Calculations on olivine-type CaYbInS4 with r²SCAN+rVV10 yield an Yb 5d electron count per atom (filled states) of 1.9, an Yb 4f electron count per atom (filled states) of 13.2, a barycentre of the filled part of the Yb 4f band referenced to the valence band edge E_v of -1.58 eV, an In 5s electron count per atom (filled states) of 0.9, a barycentre of the filled part of the In 5s band referenced to the valence band edge E_v of -5.98 eV and an In 5p electron count per atom (filled states) of 1.5.